Simulation summary

formula; space group; system; observed; theory; remark; calculated direct band gap [eV]
thenardite (Na2SO4); Fddd, no. 70; (001) face, thickness t = 12.3 Å; -; WC; -; 5.072
half-Heusler PtHfGe; -; -; -; WC+SOC; -; 1.160
AlSc5N6; C2/m, no. 12; ε_[100] = +2.25%, uniaxial; -; HSE06; -; 1.677
antifluorite Mg2Ge; Fm-3m; at 1.5 GPa; Mg2Ge (antifluorite, Fm-3m) at ambient pressure: smallest direct gap 1.64 eV (E0 transition at k = 0, tentative assignment, electroreflectance); HSE06; -; 1.945
ordered In2S1.5Te1.5; Cm, no. 8; -; -; PBE+D3(BJ); doubtful: the gap is so narrow that the bands may be crossed or inverted; 0.196
InAlSb2; R3m; -; -; LDA; -; 0.464
ordered Hf0.5Zr0.25Ti0.25S2; P-42m, no. 111; at p = 5 GPa; -; HSE06; -; 1.467
SnPbMgSe3; P3m1, no. 156; -; -; HSE03; -; 0.486